DFT-r2SCAN run on HfMo₂ (I4/mmm, #139) finished: number of 5d electrons per hafnium atom in filled states = 3.0, EF-referenced center of mass of the occupied Hf 5d partial DOS = -1.94 eV, number of 4d electrons per molybdenum atom in filled states = 5.3, EF-referenced center of mass of the occupied Mo 4d partial DOS = -2.06 eV
DFT-r2SCAN run on KNa₂AgO₂ (Pnnm, #58) finished: number of 3p electrons per potassium atom in filled states = 6.0, band center ε_3p − E_VBM of occupied K states = -12.97 eV, number of 4d electrons per silver atom in filled states = 9.6, band center ε_4d − E_VBM of occupied Ag states = -3.39 eV, number of 2p electrons per oxygen atom in filled states = 5.3, band center ε_2p − E_VBM of occupied O states = -1.20 eV